Q: What does r2SCAN shifted to the HSE06 gap give for rhombohedral SrPd(SO4)2 (R-3, rhombohedral)?
A: The photon energy at which the direct absorption coefficient reaches 1 μm⁻¹ is 3.55 eV, the calculated absorption onset energy minus bandgap is 0.06 eV, the photon energy at which the direct absorption coefficient reaches 10 μm⁻¹ is 4.36 eV, the direct contribution to the absorption coefficient at 589 nm is 0.00 per μm and the ideal solar cell efficiency for a 0.5 μm thick absorber with direct absorption only is 1.0 %.

Task: estimate the r2SCAN result for Pt3ZnB (R-3m).
Answer: Pt 5d electron count per atom (filled states) 9.0, barycentre of the filled part of the Pt 5d band referenced to the Fermi energy -3.97 eV, Zn 3d electron count per atom (filled states) 10, barycentre of the filled part of the Zn 3d band referenced to the Fermi energy -7.48 eV, B 2p electron count per atom (filled states) 2.5 and barycentre of the filled part of the B 2p band referenced to the Fermi energy -5.77 eV

Task: estimate the r2SCAN result for hexagonal Nb2Co3Ga (P63/mmc, hexagonal).
Answer: volume-normalized absorption cross section of a small nanosphere in water (400–700 nm) 12 μm²/μm³ and volume-normalized absorption cross section of a small nanosphere in water (700–1350 nm) 3.7 μm²/μm³

Task: estimate the r2SCAN result for cubic RhCuZnGa (F-43m, cubic).
Answer: Rh 4d electron count per atom (filled states) 8.6, barycentre of the filled part of the Rh 4d band referenced to the Fermi energy -2.74 eV, Cu 3d electron count per atom (filled states) 9.8, barycentre of the filled part of the Cu 3d band referenced to the Fermi energy -3.57 eV, Zn 3d electron count per atom (filled states) 10 and barycentre of the filled part of the Zn 3d band referenced to the Fermi energy -7.74 eV

Task: estimate the r2SCAN result for orthorhombic Ba3Al11 (Immm, orthorhombic).
Answer: ħω_p (intraband, unscreened) 3.77 eV, lowest of the three principal unscreened plasma energies 3.23 eV, lowest plasmon energy ħω_pl 11.93 eV, plasmonic quality factor −ε1/ε2 at 633 nm 0.19, solar absorptivity of the opaque material 35 % and fraction of daylight transmitted by a 10-nm-thick film 16 %

Q: What does SOGGA give for tetragonal ordered Zr0.5Ti0.5SiSe (P4mm, tetragonal)?
A: The cell volume per atom is 16.7 Å3/atom.

Task: estimate the r2SCAN + SOC result for monoclinic ordered Hf0.5Ti0.5CoSb (Pm, monoclinic).
Answer: spin splitting ΔEVB 0.00 meV, coefficient α of the SOC-induced valence-band spin splitting 0.08 eV Å, spin-orbit-induced spin splitting in the conduction band 0.00 meV and coefficient α of the linear-in-k spin splitting in the conduction band 0.06 eV Å

Task: estimate the r2SCAN result for cubic ScIrSb (F-43m, cubic).
Answer: Sc 3d projected DOS at the Fermi level (states/eV per Sc atom) 0.90, Ir 5d projected DOS at the Fermi level (states/eV per Ir atom) 0.67, Sb 5s projected DOS at the Fermi level (states/eV per Sb atom) 0.024 and Sb 5p projected DOS at the Fermi level (states/eV per Sb atom) 0.65

Q: What does r2SCAN give for triclinic CuSF (P-1, triclinic)?
A: The energy above hull (E_hull) is 50 meV per atom, the cohesive energy per atom is 3.54 eV/atom and the ρ is 4.49 g/cm^3.

Q: What does r2SCAN+rVV10 give for CoAg (P-3m1)?
A: The mean density of states in a window of roughly ±0.2 eV centred on EF is 0.526 states/eV per atom, the mean carrier speed at the Fermi energy is 5.171 10⁵ m/s, the spin polarisation in the vicinity of the Fermi level is -48.77 % and the maximum local spin moment is 2.029 μB.

Task: estimate the r2SCAN shifted to the HSE06 gap result for tetragonal Ca3EuCl4F4 (P4mm, tetragonal).
Answer: static refractive index n(0) 1.70, electronic contribution to the dielectric constant 2.88, refractive index at a wavelength of 589 nm 1.72, birefringence Δn at long wavelengths 0.035, birefringence value (Δn) at λ = 589 nm 0.042 and Abbe value 40

Task: estimate the r2SCAN result for orthorhombic Pd3Zn5 (Cmmm, orthorhombic).
Answer: formation enthalpy -0.47 eV/atom

Task: estimate the HISS result for triclinic C34H54S2 (P-1, triclinic).
Answer: calculated energy gap 3.84 eV

Q: What does r2SCAN give for ScIrSi2 (Pnma)?
A: The ħω_p is 2.51 eV, the RMS Fermi velocity is 5.07 ×10⁵ m/s, the ρ0λ product is 41.4 ×10⁻¹⁶ Ω m², the plasma frequency along the direction where it is lowest is 1.14 eV, the highest plasma frequency ωp in any direction is 3.48 eV and the resistivity × MFP along the best axis is 24.0 ×10⁻¹⁶ Ω m².

Q: What does r2SCAN give for Sr2GaSn6 (Amm2)?
A: The density of electronic states at εF is 0.29 per eV per atom.

Task: estimate the HSE06+D3 result for zincblende aluminum nitride.
Answer: formation enthalpy -1.57 eV/atom
When AlN (P63mc) is measured, the formation enthalpy is -76.47 kcal/mol, or -1.658 eV/atom (single crystal, 298.15 K, direct nitridation calorimetry).

Task: estimate the r2SCAN result for RbK2PaF8 (I-4m2).
Answer: formation enthalpy -3.65 eV/atom

Q: What does r2SCAN+U give for Co3(BO3)2 (Pnnm)?
A: The elastic shear modulus is 63.6 GPa, the Young's modulus is 168 GPa, the Poisson ratio is 0.32, the ρ is 4.66 g/cm^3, the modulus of hydrostatic compression is 152 GPa and the universal elastic anisotropy index is 0.37.

Q: What does r2SCAN+rVV10 give for orthorhombic AgTeBr4 (Cccm, orthorhombic)?
A: The cell volume per atom is 30.6 Å3/atom.

Q: What does r2SCAN give for trigonal Mg3AgZn8 (P3m1, trigonal)?
A: The density of electronic states at εF is 0.25 per eV per atom.

Q: What does r2SCAN give for tetragonal Pt2VGa (P4/mmm, tetragonal)?
A: The D(EF) with spin-orbit interaction is 0.35 per eV per atom.

Task: estimate the HSE06 result for hexagonal La3IrPt2Sn3 (P-62m, hexagonal).
Answer: calculated energy gap 0.00 eV

Q: What does PBEsol give for CaSnZnSb2 (Cmc21)?
A: The cell volume per atom is 26.5 Å3/atom.

Q: What does r2SCAN+rVV10 give for the TiS2/SnSe2 monolayer contact?
A: The unrelaxed work of separation W_sep is 0.245 J/m^2, the interface distance d is 3.31 Å, the WF of the contact is 6.00 eV and the vacuum level change (sheet-covered minus bare surface) is -0.209 eV.

Task: estimate the SCAN result for rhombohedral ordered SnS1.75Se0.25 (R3m, rhombohedral) (external pressure of 4.5 GPa).
Answer: calculated energy gap 1.10 eV

Q: What does PBEsol give for BaMgAlSn2 (I-4m2) (+1.5% shear strain between [001] and [100])?
A: The lowest zone-centre optic mode frequency (negative when imaginary) is 47.20 cm⁻¹.

Q: What does r2SCAN give for triclinic zinc hydroxyphosphate (Zn2(PO4)(OH)) (P-1, triclinic)?
A: The formation enthalpy is -1.92 eV/atom.

Task: estimate the r2SCAN result for orthorhombic W4Fe2Ge (Cmmm, orthorhombic).
Answer: cell volume per atom 14.7 Å3/atom

Q: What does HSE06 give for Sb on Si's site next to a vacancy of Si in zinc-blende SiGe (F-43m) (an ordered alloy) (remark: Sb_Si–v_Si(-2) can rearrange into a lower defect; Sb_Si–v_Si can rearrange into a lower defect)?
A: The Eb (n-type limit, EF = Ec, isolated defects minus complex) is 1.10 eV.

Q: What does HISS give for a neutral Br vacancy in a sheet of YHBrI (36-atom cell) (remark: doubtful)?
A: The valence band maximum below the vacuum level is 4.55 eV.

Q: What does LDA give for a sheet of Sb6S4Te5 (Cm) (2 layers)?
A: The calculated energy gap is 0.45 eV.

Q: What does r2SCAN and r2SCAN+rVV10 give for I-copper tungsten selenide (remark: signs depend on the cell's orientation)?
A: The ionic contribution to the electro-optic coefficient r41 is 0.29 pm/V and the ionic contribution to the electro-optic coefficient r63 is 0.46 pm/V.